First-principles data

| Crystal | Symmetry | Case | Functional | CBM depth below vacuum [eV] |
|---|---|---|---|---|
| rhombohedral Cl$_{12}$Sc$_7$ | No. 146 | (11$\bar{2}$0) slab, top layer Cl, then Cl and Cl, from the bulk band edges | HSE06 hybrid DFT | 3.29 |